formula  symmetry  theory  result
CoNi4Pt7  P-1  r²SCAN  average QTAIM atomic volume of Co 9.8 Å³; average QTAIM atomic volume of Ni 10.2 Å³; average QTAIM atomic volume of Pt 16.1 Å³
CrRh6Ga  P4/mmm  r²SCAN  average QTAIM atomic volume of Cr 9.4 Å³; average QTAIM atomic volume of Rh 14.7 Å³; average QTAIM atomic volume of Ga 11.0 Å³
Li5V(PO4)2F2  P2_1/c  r2SCAN+U  average QTAIM atomic volume of Li 3.2 Å³; average QTAIM atomic volume of V 7.9 Å³; average QTAIM atomic volume of P 2.7 Å³; average QTAIM atomic volume of O 15.0 Å³; average QTAIM atomic volume of F 13.9 Å³
CrFePt14  P4/mmm  r²SCAN  average QTAIM atomic volume of Cr 9.2 Å³; average QTAIM atomic volume of Fe 9.4 Å³; average QTAIM atomic volume of Pt 15.8 Å³
MgPd5Ag2  I4/mmm  r²SCAN  average QTAIM atomic volume of Mg 5.4 Å³; average QTAIM atomic volume of Pd 17.6 Å³; average QTAIM atomic volume of Ag 15.6 Å³
Ca2Pd2In  C2/c  r²SCAN  average QTAIM atomic volume of Ca 14.8 Å³; average QTAIM atomic volume of Pd 28.2 Å³; average QTAIM atomic volume of In 28.8 Å³
Sc3PtGa2AlGe2  Amm2  r²SCAN  average QTAIM atomic volume of Sc 11.6 Å³; average QTAIM atomic volume of Pt 28.0 Å³; average QTAIM atomic volume of Ga 16.6 Å³; average QTAIM atomic volume of Al 8.0 Å³; average QTAIM atomic volume of Ge 26.4 Å³
K3DyOs2O9  P-3m1  r²SCAN  average QTAIM atomic volume of K 16.1 Å³; average QTAIM atomic volume of Dy 13.0 Å³; average QTAIM atomic volume of Os 10.0 Å³; average QTAIM atomic volume of O 12.7 Å³
EuGe(PO4)2  C2/m  r²SCAN  average QTAIM atomic volume of Eu 19.2 Å³; average QTAIM atomic volume of Ge 5.7 Å³; average QTAIM atomic volume of P 2.8 Å³; average QTAIM atomic volume of O 14.4 Å³
KNaNbCl6  P-31c  r2SCAN+rVV10  average QTAIM atomic volume of K 21.5 Å³; average QTAIM atomic volume of Na 9.1 Å³; average QTAIM atomic volume of Nb 12.1 Å³; average QTAIM atomic volume of Cl 34.5 Å³
Sc2ZrPd3  P4/mmm  r²SCAN  average QTAIM atomic volume of Sc 10.7 Å³; average QTAIM atomic volume of Zr 15.4 Å³; average QTAIM atomic volume of Pd 23.9 Å³
DyMg3  Fm-3m  r²SCAN  average QTAIM atomic volume of Dy 27.6 Å³; average QTAIM atomic volume of Mg 23.1 Å³
YAgF4  Cmmm  r²SCAN  average QTAIM atomic volume of Ag 20.4 Å³; average QTAIM atomic volume of Y 13.0 Å³; average QTAIM atomic volume of F 17.4 Å³
Rh2PtSn2  Cmc2_1  r²SCAN  average QTAIM atomic volume of Rh 17.1 Å³; average QTAIM atomic volume of Pt 19.5 Å³; average QTAIM atomic volume of Sn 15.8 Å³
Zr4ZnP  P4/mcc  r²SCAN  average QTAIM atomic volume of Zr 18.7 Å³; average QTAIM atomic volume of Zn 20.3 Å³; average QTAIM atomic volume of P 20.3 Å³
ZrAuZn  Immm  r²SCAN  average QTAIM atomic volume of Zr 14.7 Å³; average QTAIM atomic volume of Au 23.1 Å³; average QTAIM atomic volume of Zn 14.8 Å³